First-principles data

Compound  Symmetry  System  Theory  Result
orthorhombic ZrRh  #62  in the unit cell of ZrAl  DFT-r2SCAN  mean distance to the nearest neighbour 2.706 Å; mean distance from the Rh site to its 12 nearest neighbours 3.038 Å
CaBi2S4  R-3m  sheet, 1 layer  HSE06+D3  mean distance to the nearest neighbour 2.761 Å; height between the outermost atoms 9.863 Å; lattice constant a 4.009 Å
rhombohedral Cs3K2AgSb2 (10-10)  #166  8.9 Å thick film  DFT-r2SCAN  mean distance to the nearest neighbour 3.240 Å; distance between the film's outermost nuclei 13.68 Å; shortest distance between two atoms 2.648 Å
monoclinic Cu2Se  #12  in the unit cell of Cu2Te  rVV10  mean distance to the nearest neighbour 2.509 Å; mean distance from the Se site to its 6 nearest neighbours 2.607 Å
rhombohedral CdCN2 (10-10)  #166  6.1 Å thick film  DFT-r2SCAN  mean distance to the nearest neighbour 1.451 Å; distance between the film's outermost nuclei 7.089 Å; shortest distance between two atoms 1.211 Å
trigonal Au5CuSn6 (11-20)  #162  11.2 Å thick film  DFT-r2SCAN  mean distance to the nearest neighbour 2.724 Å; distance between the film's outermost nuclei 9.632 Å; shortest distance between two atoms 2.626 Å
trigonal InAlAsSb (11-20)  #156  4.3 Å thick film  DFT-HSE06  mean distance to the nearest neighbour 2.537 Å; distance between the film's outermost nuclei 3.159 Å; shortest distance between two atoms 2.408 Å
orthorhombic IrSn4 (010)  #68  23.0 Å thick film  DFT-r2SCAN  mean distance to the nearest neighbour 2.746 Å; distance between the film's outermost nuclei 20.44 Å; shortest distance between two atoms 2.701 Å